First-principles data

CeCrBO5 in C2/c; r²SCAN+U; energy above the ground-state hull 91 meV atom⁻¹; density ρ 5.69 g/cm^3
CrFe2Pt8 in C2/m; r2SCAN; magnetic moment at the Cr site -3.20 μ_B; magnetic moment at the Fe site 3.43 μ_B
Ti5Au2Al in I4/mmm, (100) surface plane, film thickness 10.0 Å; r²SCAN+SOC (remark: doubtful: it includes the strain energy of another functional's geometry); E_surf 1.86 J m-2
LuIr3B2 in P6/mmm; r²SCAN + SOC (remark: The undoped crystal's own electrons and holes change the coefficient by 10 μV/K or more up to 10²¹ per cm³ at 300 K, up to 10²¹ at 600 K and up to 10²¹ at 900 K, and the second set's often at heavier doping and lower temperature too. Those values, of which some even have their sign reversed, hang on the overlap, and on giving electrons and holes the same relaxation time. r2SCAN can close a real gap); undoped conductivity σ divided by scattering time τ at 300 K 330 ×10¹⁸ per Ω m s; undoped conductivity σ divided by scattering time τ at 600 K 340 ×10¹⁸ per Ω m s; undoped conductivity σ divided by scattering time τ at 900 K 340 ×10¹⁸ per Ω m s
RuAgF6 in R-3, -2.4% uniaxial strain along [0001]; HSE06; total magnetic moment per atom 0.38 μ_B/atom
Sc2CoNiO6 in P21/c; r2SCAN; average of the 6 shortest interatomic distances from the Co site 1.909 Å
C15 NbCr2 in Fd-3m, Sb substituting for Cr, 1 in 16; PET-OMat-S (machine-learned potential); substitutional energy 0.20 eV
LiInSb in P-3m1; PBEsol; mean atomic volume 27.2 A^3/atom
MnIr2Co in I-4m2, (100) surface, 3.6 Å film; PBEsol; DOS within ~0.2 eV of EF 1.418 states/eV per atom; spin polarisation of the electronic states near the Fermi level -26.76 %; highest spin magnetic moment among all atomic sites 3.691 μ_B
Sc3Pd2Zn7 in R-3m; r2SCAN; K0 104 GPa
AlSb2Te2BrCl4 in C2/c; r²SCAN+rVV10; electric field gradient (EFG) Vzz at aluminum nuclei -0.88 ×10²¹ V/m²; (Vxx − Vyy)/Vzz at the Al site 0.49; magnitude of the Al quadrupole coupling constant 3.11 MHz; highest NQR transition frequency for Al 0.894 MHz
LaMg2Sn2 in P4/mmm; r2SCAN; electric field gradient (EFG) Vzz at lanthanum nuclei 4.05 ×10²¹ V/m²; (Vxx − Vyy)/Vzz at the La site 0.00; magnitude of the La quadrupole coupling constant 20.2 MHz; highest NQR transition frequency for La 4.32 MHz; electric field gradient (EFG) Vzz at magnesium nuclei 0.60 ×10²¹ V/m²; (Vxx − Vyy)/Vzz at the Mg site 0.32